Compound  Symmetry  System  Method  Remark  Result
Ti2ON2  P1  -  r2SCAN meta-GGA  -  hole mass m_h at 4 degrees from [110] 0.74 m_e; hole mass m_h at 20 degrees from [011] 2.7 m_e; hole mass m_h at 18 degrees from [1−11] 11 m_e
AsGaO3  R3m  -  DFT-LDA  without LO-TO splitting  top zone-centre optical mode 765 1/cm
wurtzite AlN  P63mc  B on Al's site next to Zr on Al's site  HSE06 hybrid DFT  some electrons of B_Al–Zr_Al(-2) may be the host's own  total magnetic moment in charge state -2 1 μ_B
BaYCo4O7  Cc  -  r2SCAN+U  -  VB effective density of states at 300 K 2.9e+20 cm⁻³; separation of the two highest valence bands in the VBM spin channel 0.01 eV; absolute VBM↑–VBM↓ separation 0.12 eV
As4Ga3In  P-43m  Mg_{In} defect, growth conditions most conducive to defect formation  r2SCAN+rVV10 with HSE06 band edges  -  energy of defect formation with the Fermi level at the gap centre 0.43 eV
B3BiS6  P1  -  r2SCAN meta-GGA  -  bulk modulus (K) 45.3 GPa
Mg5Y  P6/mmm  -  r2SCAN meta-GGA  -  electron population outside the atomic regions per formula unit 4.89
gallium fluoride (01-12)/lanthanum borate (101)  -  -  r2SCAN+rVV10  -  separation work 1.08 J/m2; shortest film–substrate distance 1.87 Å; interface dipole 2.39 eV